| Crystal | Symmetry | System | Theory | Remark | Tr(κph)/3 at 300 K at the HSE06 level [W m⁻¹ K⁻¹] | HSE06-BTE phonon thermal conductivity at 300 K, minimised over all directions [W m⁻¹ K⁻¹] | Anisotropy factor κ_lat(max)/κ_lat(min) at T = 300 K from the BTE with the HSE06 hybrid functional |
|---|---|---|---|---|---|---|---|
| copper(II) tantalate | P21/c, no. 14 | temperature: 300 | Boltzmann equation in the hybrid HSE06 | without scattering by spins | 4.18 | 3.94 | 1.15 |